Calculated properties

Q: What does GAM give for a neutral Cu-on-Sn antisite in a sheet of Cu2SnBr6 (36-atom cell, from the pure elements) (remark: doubtful: it includes the strain energy of another functional's geometry)?
A: The E_f is 2.75 eV.

Q: What does DFT (r2SCAN) give for a neutral Mg vacancy in MgPt3 in Pm-3m (32-atom cell, Pt-rich)?
A: The E_f is 0.71 eV.

Task: estimate the DFT (r2SCAN) result for a neutral Y monovacancy (site 2 of 2) in GaY6Te5 in C2/m (36-atom host supercell, chemical potentials taken from the elemental phases).
Answer: E_f 1.60 eV

Q: What does DFT (r2SCAN) give for a neutral Cr monovacancy in HfCr3Cu2S8 in Pmna (Wyckoff position 4g (0.25, 0.75, 0.25), Cr-rich limit)?
A: The E_f is 4.86 eV.

Task: estimate the DFT (PBEsol) result for a neutral N interstitial in BaCaIr2N2 in P-4m2 (24-atom cell, from the pure elements).
Answer: E_f 0.94 eV

Q: What does PET-OMat-S (machine-learned potential) give for a neutral As-on-Ga antisite defect (site 2 of 3) in Ga3In5As5Sb3 in Cm (48-atom host supercell, chemical potentials taken from the elemental phases)?
A: The E_f is 1.08 eV.

Q: What does MS-PBEl give for the neutral N self-interstitial in NbTaN2 in P-3m1 (36-atom host supercell, chemical potentials taken from the elemental phases) (remark: doubtful: it includes the strain energy of another functional's geometry)?
A: The E_f is 3.41 eV.

Q: What does r2SCAN+SOC give for a neutral Sr-on-Sb antisite defect (3-fold site) in Pd4Sr3Sb4 in Pmmm (33-atom host supercell, chemical potentials taken from the elemental phases) (remark: doubtful: it includes the strain energy of another functional's geometry)?
A: The E_f is 1.76 eV.

Q: What does DFT (r2SCAN) give for a neutral Zn monovacancy in Zn5TeSe4 in I-4m2 (Wyckoff 4e, x = 0, y = 0, z = 0.19, zinc-rich growth conditions)?
A: The E_f is 2.75 eV.

Q: What does DFT (r2SCAN) give for a neutral N monovacancy in Be10MgC4N2 in R-3m (N-rich)?
A: The E_f is 5.90 eV.

Task: estimate the MS-PBEl result for a neutral H monovacancy in RhNaK2H6 in P-3m1 (30-atom host supercell, chemical potentials taken from the elemental phases) (remark: doubtful: it includes the strain energy of another functional's geometry).
Answer: E_f 1.37 eV

Task: estimate the BEEF-vdW result for a neutral Ti monovacancy (next to 8 Al and 4 Ti) in Al4AgTi3 in P2/m (32-atom host supercell, chemical potentials taken from the elemental phases) (remark: doubtful: it includes the strain energy of another functional's geometry).
Answer: E_f 1.82 eV